DFT results

tetragonal Cu₂As in No. 129, neutral Cuᵢ defect, 24-atom supercell, Cu-rich conditions by PBEsol => defect formation energy 0.95 eV
Cs3RbF4 in Pm-3m, neutral F vacancy (next to 4 Cs and 2 Rb), 32-atom cell, from the pure elements by PBE => defect formation energy 6.60 eV
palmierite-type strontium orthovanadate, neutral Va_O defect, O-rich chemical potentials by r2SCAN => defect formation energy 5.37 eV
triclinic BiSb₅S₄Te₅ in No. 1, neutral Vac_Sb defect (site 4 of 5), 30-site supercell, all Δμ = 0 relative to the elemental phases by r2SCAN+D3(BJ) => defect formation energy 1.85 eV
Hf2TiCN2 in I4/mmm, neutral C vacancy, 30-atom cell, from the pure elements by SevenNet-l3i5 (machine-learned potential) => defect formation energy 2.03 eV
tetragonal FeLiP in No. 129, neutral Vac_P defect, 24-site supercell, all Δμ = 0 relative to the elemental phases by vdW-DF-C09 => defect formation energy 4.06 eV
monoclinic Zn₅Mg₃S₈ in No. 6, neutral Vac_Mg defect (site 3 of 3), 32-site supercell, all Δμ = 0 relative to the elemental phases by PBEsol (remark: doubtful) => defect formation energy 5.60 eV
monoclinic Ga₂PAs in No. 8, neutral Vac_P defect (site 1 of 2), 32-site supercell, all Δμ = 0 relative to the elemental phases by r2SCAN => defect formation energy 3.81 eV
gamma-gallium selenide in No. 160, neutral Vac_Ga defect (site 1 of 2), 28-atom supercell, Ga-rich conditions by PBE+D3(BJ) => defect formation energy 2.43 eV
hcp copper in No. 194, neutral Vac_Cu defect, 36-site supercell, all Δμ = 0 relative to the elemental phases by PET-MAD-S 1.6 (machine-learned potential) => defect formation energy 1.18 eV [experiment: Cu (Fm-3m): vacancy formation energy = 1.14 eV (quenching into water)]
YB6 in Pm-3m, neutral Y vacancy, 28-atom cell, Y-rich by r2SCAN => defect formation energy 3.00 eV
cubic NbSrKPO₆ in No. 216, neutral Vac_Sr defect, 40-site supercell, all Δμ = 0 relative to the elemental phases by PET-MAD-S 1.6 (machine-learned potential) => defect formation energy 1.91 eV
monoclinic Pt₃ZrSi₄ in No. 6, neutral Vac_Pt defect (site 1 of 3), 32-site supercell, all Δμ = 0 relative to the elemental phases by PET-MAD-S 1.6 (machine-learned potential) => defect formation energy 1.63 eV
orthorhombic Mo₂WSi₆ in No. 21, neutral Vac_Mo defect, 36-site supercell, all Δμ = 0 relative to the elemental phases by r2SCAN => defect formation energy 3.09 eV
trigonal MoWSe₃Te in No. 156, neutral Se_W defect (next to 6 Se), 36-site supercell, all Δμ = 0 relative to the elemental phases by PET-OMat-S+D3(BJ) (machine-learned potential) => defect formation energy 3.89 eV
rhombohedral HfTi₃CN₃ in No. 160, neutral N_C defect, 32-site supercell, all Δμ = 0 relative to the elemental phases by PW91 (remark: doubtful: it includes the strain energy of another functional's geometry) => defect formation energy -2.01 eV
hexagonal Ga₂TeS in No. 187, neutral Ga_S defect, biaxially strained by +1.5% in the (0001) plane (ordered-cell indices), supercell of 32 atoms, chemical potentials of the pure elements by PBE+D3(BJ) => defect formation energy 2.59 eV
Fe2CoNiB4 in Pm, neutral Co vacancy, 32-atom cell, from the pure elements by PBE => defect formation energy 1.81 eV
BiSbTe₃, neutral Bi_Te defect (next to 2 Bi and 1 Sb) in a sheet, 20-site supercell, all Δμ = 0 relative to the elemental phases by revPBE+D3(BJ) (remark: doubtful: it includes the strain energy of another functional's geometry) => defect formation energy 1.09 eV
vacancy-ordered double perovskite WRb₂Cl₆ in No. 225, neutral Vac_Rb defect, 36-site supercell, all Δμ = 0 relative to the elemental phases by SevenNet-0 (machine-learned potential) => defect formation energy 2.97 eV
gallium phosphide, neutral Vac_Ga defect, 32-atom supercell, Ga-rich conditions by MACE-MPA-0 (machine-learned potential) => defect formation energy 2.51 eV
orthorhombic CdZn₃As₈ in No. 21, neutral Vac_Zn defect (site 2 of 2), 24-site supercell, all Δμ = 0 relative to the elemental phases by PET-OMat-S (machine-learned potential) => defect formation energy 1.03 eV
δ′-NbN in P63/mmc, neutral Nb vacancy, 36-atom cell, N-rich by PET-MAD-S 1.6 (machine-learned potential) => defect formation energy -0.86 eV
HfZrCN in Pmn21, neutral C interstitial, 32-atom cell, from the pure elements by MACE-MPA-0 (machine-learned potential) => defect formation energy 4.06 eV